YCoAlGa in Cmc21
functional: WC
remark: doubtful: it includes the strain energy of another functional's geometry
ΔHf: -0.6 eV atom⁻¹

FeON in I4/mmm, no. 139
functional: r2SCAN shifted to the HSE06 gap
ordinary-ray index of refraction at a wavelength of 589 nm: 2.12
nc(589 nm): 8.66

Ba2AgTl3 in Cm, no. 8
functional: r2SCAN
Ba 5d partial density of states at the Fermi level per eV per Ba atom: 0.65
Ag 4d partial density of states at the Fermi level per eV per Ag atom: 0.046
Tl 6s partial density of states at the Fermi level per eV per Tl atom: 0.031
Tl 6p partial density of states at the Fermi level per eV per Tl atom: 0.63

Ag2Zn2Al3 in C2/m, no. 12
functional: r2SCAN
atomic volume: 16 Å³/atom

HfSnO4 in I4_1/amd, no. 141
functional: DD-PBE0
calculated direct band gap: 4.869 eV

Li6Sn2O7 in P-1, no. 2
functional: r2SCAN
zz component of the Sn electric-field-gradient tensor in its principal axis system: 6.42 ×10²¹ V/m²
ηQ(Sn): 0.91

Rb2K2HgAs2 in R-3m, no. 166
functional: r2SCAN+rVV10
conduction-band effective mass: 0.28 mₑ

TlYGeCl6 in P312
functional: r2SCAN+rVV10
DOS effective mass md* of the conduction band: 5.1 mₑ
Nc at 300 K: 2.9e+20 cm^-3
E_CB2 − E_CB1: 0.10 eV
hole effective mass mh*: 2.0 mₑ
hole density-of-states effective mass: 1.9 mₑ
hole effective density of states (Nv) at 300 K: 6.6e+19 cm^-3

Ba5CaTe6 in C2/m, no. 12, (10-1) slab, outermost layer Te, subsurface Ba5CaTe4, from the bulk band edges
functional: r2SCAN+rVV10
surface electron affinity (EA): 2.7 eV

CuGaTe2 in R3m
functional: r2SCAN+rVV10
interband imaginary permittivity ε″ at 3 eV: 8.8
interband imaginary permittivity ε″ at 5 eV: 11

SrZn2Sb2 in P-3m1, no. 164
functional: r2SCAN+rVV10
F_vib(50 K): 20 meV per atom
F_vib(100 K): 14 meV per atom
F_vib(200 K): -13 meV per atom
F_vib(298 K): -52 meV per atom
F_vib(600 K): -215 meV per atom
F_vib(1000 K): -491 meV per atom

Sr2Pd6AuGe in C2/m, no. 12
functional: r2SCAN
resistivity–mean free path product along the worst axis: 28.0 ×10⁻¹⁶ Ω m²